monoclinic ordered In2Se2.5S0.5 in Cm, -1.2% [010] uniaxial strain
functional: rVV10
volume: 26 Å³ per atom

SrBi2ZrO6 in R3, at 4 GPa
functional: mBEEF
volume: 15 Å³ per atom

tetragonal ordered Mg0.5Cd0.5Te in P-4m2
functional: r²SCAN+rVV10
volume: 34 Å³ per atom

trigonal Tl2PbCl6 in P-3m1
functional: HISS+SOC
volume: 32 Å³ per atom

monoclinic La2GeTe4 in C2/m
functional: r²SCAN+rVV10
volume: 36 Å³ per atom

monoclinic Ca2HfVO6 in P21/c
functional: r²SCAN+U
volume: 12 Å³ per atom

rhombohedral LiHoS2 in R-3m
functional: r2SCAN meta-GGA
volume: 20 Å³ per atom

orthorhombic Pt3Ni3Zn2 in Pmmm
functional: DFT (PBEsol)
volume: 13 Å³ per atom